α-bismuth oxide, Bi-site Fe (Fe_Bi) / r2SCAN, against HSE06's band edges / defect's donor level, below the conduction-band bottom: 2.42 eV / defect's acceptor level, above the valence-band top: 2.25 eV / defect's deepest level, from the nearer band edge: 1.12 eV
Sr7H12Cl2 (P-6), at 300 K / r2SCAN meta-GGA / median free path (heat carriers): 25 nm / median speed (heat carriers): 2.2 km/s / median lifetime (heat carriers): 13 ps
amorphous Sn43In33Ga24 oxide / r2SCAN+rVV10 (remark: a learned potential made the glass; this method failed its lab check; its conductivities tend to be low) / Allen-Feldman thermal conductivity (100 K): 0.444 W/(m K) / Allen-Feldman thermal conductivity (150 K): 0.593 W/(m K) / Allen-Feldman thermal conductivity (200 K): 0.697 W/(m K) / Allen-Feldman thermal conductivity (250 K): 0.769 W/(m K) / Allen-Feldman thermal conductivity (400 K): 0.882 W/(m K) / Allen-Feldman thermal conductivity (500 K): 0.916 W/(m K)
Co-Rh-Al compound CoRhAl (P3m1) / GGA-PBEsol / lowest optical phonon at the zone centre (negative if imaginary): 75.22 cm⁻¹
rubidium palladium telluride Rb2PdTe2 (Immm) / r2SCAN+rVV10 (remark: without LO-TO splitting) / highest zone-center phonon frequency: 196 cm⁻¹
Cu3DyPb2Sr2O8 (P4/mmm) / r2SCAN meta-GGA (remark: 4f levels left out; 4f moments left out) / gap slope with pressure: -1.6 meV/GPa / calculated gap slope with log volume: 0.18 eV / log moment slope with log volume: 0.28 / hydrostatic bulk modulus: 114 GPa
Sr-Mg-Pd compound Sr4MgPd (C2/c) / r2SCAN meta-GGA / nearest neighbours (Sr–Pd): 3.08 Å / nearest neighbours (Sr–Mg): 3.62 Å
zirconium iron osmium boride ZrFe2OsB2 (Cmmm) / HSE06 hybrid DFT (remark: doubtful: it includes the strain energy of another functional's geometry) / formation energy: -0.29 eV per atom
interface of InxAl1−xAs (x = 0.5625) with InxGa1−xAs (x = 0.3125), pseudomorphic on InP(001) / HSE06 + spin-orbit coupling / electron barrier from the first layer into the second: -0.411 eV / hole barrier from the first layer into the second: -0.293 eV / calculated first layer's gap: 1.29 eV / calculated second layer's gap: 0.589 eV
antiperovskite Ca3BiN (Pm-3m) / r2SCAN meta-GGA / calculated band gap: 0.73 eV
MoSTe (R3m), (0001) in-plane biaxial strain of +1% / B1WC / calculated smallest direct gap: 2.040 eV
Zr5Al2C3 (R-3m) / r2SCAN meta-GGA / density: 5.48 g/cm³ / energy above competing phases: 32 meV/atom / cohesive energy: 6.65 eV/atom / states at Fermi level: 0.26 per eV per atom